When Cl2 H2 Mg1 [C2/m] is calculated with r2SCAN+rVV10, the magnitude of the H quadrupole coupling constant is 0.225 MHz, the highest H NQR frequency is 0.169 MHz, the electric field gradient V$_{zz}$ at Cl is -2.14 ×10²¹ V/m², the chlorine electric field gradient (EFG) asymmetry parameter is 0.01, the magnitude of the Cl quadrupole coupling constant is 4.23 MHz and the highest Cl NQR frequency is 2.11 MHz.
We ran r2SCAN+U+rVV10 on I1 O1 Ti1 [Pmmn] and found that its magnitude of the O quadrupole coupling constant is 1.38 MHz, its highest O NQR frequency is 0.384 MHz, its electric field gradient V$_{zz}$ at I is -16.8 ×10²¹ V/m², its iodine electric field gradient (EFG) asymmetry parameter is 0.30, its magnitude of the I quadrupole coupling constant is 279 MHz and its highest I NQR frequency is 82.2 MHz.
When B2 Cu1 F8 [C2/m] is calculated with r2SCAN+U+rVV10, the magnitude of the B quadrupole coupling constant is 0.875 MHz and the highest B NQR frequency is 0.476 MHz.
We ran r2SCAN+rVV10 on Ba2 S2 Se2 Ta1 [I4/mmm] and found that its magnitude of the Ta quadrupole coupling constant is 862 MHz, its highest Ta NQR frequency is 185 MHz, its electric field gradient V$_{zz}$ at Se is 7.95 ×10²¹ V/m², its selenium electric field gradient (EFG) asymmetry parameter is 0.00, its electric field gradient V$_{zz}$ at S is -1.74 ×10²¹ V/m² and its sulfur electric field gradient (EFG) asymmetry parameter is 0.96.